Calculated properties

thallium molybdate in C2
functional: PBE
mass density: 6.32 g/cm^3
formation energy with respect to competing phases: -125 meV atom⁻¹
E_coh per atom: 4.84 eV atom⁻¹

brannerite-type magnesium metavanadate in C2/m
functional: r²SCAN
mass density: 3.65 g/cm^3
formation energy with respect to competing phases: 13 meV atom⁻¹
E_coh per atom: 5.78 eV atom⁻¹

Ba2CaBr6 in P-62m
functional: r²SCAN
mass density: 4.66 g/cm^3
formation energy with respect to competing phases: 32 meV atom⁻¹
E_coh per atom: 4.01 eV atom⁻¹

RbYCo2O5 (rubidium yttrium cobalt oxide) in P4/mmm
functional: r²SCAN+U+rVV10
mass density: 5.57 g/cm^3